Calculated properties

According to r2SCAN+rVV10 with HSE06 band edges, Fd-3m Si(100) on I4/mcm TlSe(110) has a barrier height for holes going from Si to TlSe of -0.20 eV and a barrier height for electrons going from TlSe to Si of 0.39 eV.
At the r2SCAN+rVV10 with HSE06 band edges level, P42/mnm MgF2(100) on Fd-3m Si(110), fit 2 shows a barrier height for holes going from MgF2 to Si of -6.71 eV and a barrier height for electrons going from Si to MgF2 of 1.80 eV.
According to r2SCAN+rVV10 with HSE06 band edges, cubic InAs(110) on cubic perovskite RbCaF3(110) has a barrier height for holes going from InAs to RbCaF3 of 5.38 eV and a barrier height for electrons going from RbCaF3 to InAs of -3.05 eV.
At the r2SCAN+rVV10 with HSE06 band edges level, double perovskite Ca3WO6(001) on cubic GeTe(110) shows a barrier height for holes going from Ca3WO6 to GeTe of -4.17 eV and a barrier height for electrons going from GeTe to Ca3WO6 of 0.16 eV.
According to r2SCAN+rVV10 with HSE06 band edges, cubic PbS(100) on cubic GeTe(100), fit 2 has a barrier height for holes going from PbS to GeTe of -0.653 eV and a barrier height for electrons going from GeTe to PbS of -0.491 eV.
According to r2SCAN+rVV10 with HSE06 band edges, I41/a SrZnF4(001) on P42/nmc ZrO2(100) has a barrier height for holes going from SrZnF4 to ZrO2 of -2.85 eV and a barrier height for electrons going from ZrO2 to SrZnF4 of -0.89 eV.
At the r2SCAN+rVV10 with HSE06 band edges level, monoclinic Rb2PaF7(001) on M'-type GdTaO4(11-1) (remark: 4f levels left out) shows a barrier height for holes going from Rb2PaF7 to GdTaO4 of -2.26 eV and a barrier height for electrons going from GdTaO4 to Rb2PaF7 of -1.94 eV.
At the r2SCAN+rVV10 with HSE06 band edges level, anti-K2NiF4-type Ca4P2O(110) on tetragonal CuGaS2(101) shows a barrier height for holes going from Ca4P2O to CuGaS2 of 1.08 eV and a barrier height for electrons going from CuGaS2 to Ca4P2O of 0.928 eV.